compound, space group, system, method, remark, result
HfPt2S8Zr, No. 12, -, BEEF-vdW, doubtful: it relaxed to a cell whose proportions differ from the given one's by over 8%, hole mass (harmonic mean over directions) 1.486 m_e; energy of mixing from HfPtS4 and ZrPtS4 in the P-3m1 structure 0.244 meV/atom
CsRb3S2, P-4m2, -, PBEsol, -, hole mass (harmonic mean over directions) 2.079 m_e; shear modulus (Hill average) 7.29 GPa; Young's modulus (Hill average) 19.14 GPa; elastic constant C11 26.41 GPa; elastic constant C12 14.28 GPa
LaLiRhSb, No. 216, -, LDA, -, hole mass (harmonic mean over directions) 0.315 m_e
C2H6Se6, No. 14, [010] axis strained uniaxially by -0.5%, r2SCAN+D3(BJ), -, "hole mass (harmonic mean over directions) 1.963 m_e; energy relative to the unstrained cell -0.005 meV/atom; uniaxial stress, positive in tension -0.048 GPa"